Computed values

double perovskite Ca2ScSbO6 was studied in r2SCAN, where its E_hull equals 0.0 meV/atom, its atomization energy per atom equals 5.74 eV per atom, its volumetric mass density equals 4.68 g/cc and its SOC-corrected formation energy equals -2.962 eV per atom. Within r2SCAN, Na4MnGe2Se6 (C2) is found to have an E_hull of 2 meV/atom, an atomization energy per atom of 3.30 eV per atom and a volumetric mass density of 4.05 g/cc. Measurements on Na4MnGe2Se6 (monoclinic) find a density of 4.061 g/cm³ (220 K, calculated from X-ray cell). Within r2SCAN+rVV10, C16H17ClO6 (C2) is found to have an E_hull of 221 meV/atom, an atomization energy per atom of 4.87 eV per atom and a volumetric mass density of 1.52 g/cc. C18H18ClN3O4 (P1) was studied in r2SCAN+rVV10, where its E_hull equals 248 meV/atom, its atomization energy per atom equals 4.93 eV per atom and its volumetric mass density equals 1.49 g/cc.